Calculated properties

monoclinic NaBaCd<sub>4</sub>As<sub>4</sub> in P2/m, wavelength: 1550, thickness: 10; r2SCAN, from the optical spectrum; intraband plasma energy ħω_p: 2.02 eV
rhombohedral BaCu<sub>2</sub>Zn in R-3m, wavelength: 555, thickness: 10; PBEsol, from the optical spectrum; intraband plasma energy ħω_p: 5.14 eV
orthorhombic Lu<sub>3</sub>B<sub>2</sub>N<sub>4</sub> in Immm; r2SCAN, from the optical spectrum; intraband plasma energy ħω_p: 3.14 eV
orthorhombic K<sub>2</sub>PtBi<sub>2</sub> in Cmcm; r2SCAN+rVV10, from the optical spectrum; intraband plasma energy ħω_p: 3.58 eV
NbSbS2 in P63/mmc; r2SCAN+rVV10, from the optical spectrum; intraband plasma energy ħω_p: 5.21 eV
tetragonal Y<sub>4</sub>Pt<sub>3</sub> in P4/mmm; r2SCAN, from the optical spectrum; intraband plasma energy ħω_p: 4.25 eV
rhombohedral AgPd<sub>2</sub>Te<sub>3</sub>Se<sub>3</sub> in R3, wavelength: 633, thickness: 10; r2SCAN, from the optical spectrum; intraband plasma energy ħω_p: 4.63 eV
cubic AcB<sub>6</sub> in Pm-3m; r2SCAN, from the optical spectrum; intraband plasma energy ħω_p: 5.86 eV
ScTi3Fe8Si4 in Pm-3m; r2SCAN, from the optical spectrum; intraband plasma energy ħω_p: 1.98 eV
hexagonal Au<sub>3</sub>Cd in P6<sub>3</sub>/mmc; r2SCAN, from the optical spectrum; intraband plasma energy ħω_p: 8.01 eV
tetragonal SrIr<sub>2</sub>Si<sub>2</sub> in I4/mmm, wavelength: 800, thickness: 10; PBE, from the optical spectrum; intraband plasma energy ħω_p: 4.07 eV
monoclinic BaHf<sub>2</sub>S<sub>4</sub> in P2/m; r2SCAN, from the optical spectrum; intraband plasma energy ħω_p: 3.79 eV
hexagonal CaAu<sub>2</sub> in P6/mmm, wavelength: 633, thickness: 10; PBEsol, from the optical spectrum; intraband plasma energy ħω_p: 5.96 eV
rhombohedral Li<sub>2</sub>Cd<sub>2</sub>In in R-3m; r2SCAN, from the optical spectrum; intraband plasma energy ħω_p: 6.15 eV
BaMgBiAs in I4/mmm; r2SCAN+rVV10, from the optical spectrum; intraband plasma energy ħω_p: 3.54 eV
CaTl2 in P63/mmc, wavelength: 633, thickness: 10; r2SCAN, from the optical spectrum; intraband plasma energy ħω_p: 2.94 eV
rhombohedral BaMg<sub>2</sub>RhH<sub>8</sub> in R-3m; r2SCAN+rVV10, from the optical spectrum; intraband plasma energy ħω_p: 2.78 eV
CaInSe in P4/nmm; r2SCAN+rVV10, from the optical spectrum; intraband plasma energy ħω_p: 4.52 eV
tetragonal NbTe<sub>4</sub> in P4/mcc; r2SCAN+rVV10, from the optical spectrum; intraband plasma energy ħω_p: 2.36 eV
cubic RaAu in Pm-3m, wavelength: 633, thickness: 10; PBEsol, from the optical spectrum; intraband plasma energy ħω_p: 5.57 eV
tetragonal Li<sub>2</sub>Pt<sub>2</sub>B in P4/mbm; r2SCAN, from the optical spectrum; intraband plasma energy ħω_p: 4.48 eV
YCuCl in P-3m1; r2SCAN, from the optical spectrum; intraband plasma energy ħω_p: 3.08 eV
CsAgCl3 in I4/mmm; r2SCAN, from the optical spectrum; intraband plasma energy ħω_p: 2.17 eV
orthorhombic CaRhSi in Pnma; r2SCAN, from the optical spectrum; intraband plasma energy ħω_p: 3.47 eV